Task: estimate the rVV10 result for OsKOBr$_4$ [C2/m, No. 12].
Answer: net magnetic moment μ 0.1 μ_B/atom

Task: estimate the r²SCAN result for Hf substituting for Zr (next to 6 Cu and 6 P) in Zr3Fe2Cu2P4 [P-3m1] (1 in 9).
Answer: ΔE$_{sub}$ 0.5 eV

Task: estimate the BLYP result for Ag.
Answer: bulk modulus 69 GPa
Measurements on Ag (Fm-3m) find a bulk modulus of 103.6 GPa (single crystal, from (C11+2C12)/3, ultrasonic).

Task: estimate the r2SCAN+U+rVV10 result for CuRb$_2$BrCl$_3$ [Aea2, No. 41].
Answer: hull distance 2 meV/atom and D$_{calc}$ 3.48 g/cm^3

Q: What does r²SCAN give for Ti2TaGe [P4/mmm]?
A: The unscreened plasma energy of the conduction electrons is 3.79 eV, the lowest principal unscreened plasma frequency is 3.49 eV, the lowest-energy plasmon is 19.35 eV, the absorptance averaged over the solar spectrum in the opaque limit is 44 %, the VLT (10 nm film) is 21 % and the spectral width of the indefinite-permittivity range is 0.00 eV.

Task: estimate the r2SCAN shifted to the HSE06 gap result for HgAg$_2$SiSeS$_3$ [Cm, No. 8].
Answer: refractive index n (λ → ∞) 2.60, electronic contribution to the dielectric constant 6.73, n(589 nm) 2.87, long-wavelength refractive-index anisotropy 0.096, 589 nm birefringence 0.160 and photon energy hν at the 1 per micron onset of direct absorption 1.60 eV

Task: estimate the rVV10 result for HfOI$_2$ [Cm, No. 8].
Answer: computed bandgap energy 1.1 eV

Q: What does r2SCAN+rVV10 give for the orthorhombic NiSi (001)/orthorhombic K$_2$PtS$_2$ (011) interface (remark: this method failed a lab check: work of separation)?
A: The work per unit area to separate the interface into two free surfaces is 0.74 J/m^2.